According to DFT-r2SCAN, K5NbO5 (C2/c) has an energy above hull of 0.0 meV/atom, a cohesive energy of 4.34 eV/atom and a density of 3.00 g/cm³.

According to r2SCAN+rVV10, F-43m ZnTe(100) on F-43m InP(100), fit 2 has a valence offset (film less substrate) of 0.65 eV.

At the r2SCAN+U level, Bi₂NiCrO₆ (P2₁/c, no. 14) shows a calculated band gap of 0.00 eV.

At the HSE06 with spin–orbit coupling level, holes in In2(CN2)3 (R-3c) shows a Seebeck coefficient at 300 K (doping 1e+18 per cm³) of 715 μV/K, a Seebeck coefficient at 300 K (doping 1e+19 per cm³) of 517 μV/K, a Seebeck coefficient at 300 K (doping 1e+20 per cm³) of 319 μV/K and a Seebeck coefficient at 300 K (doping 1e+21 per cm³) of 130 μV/K.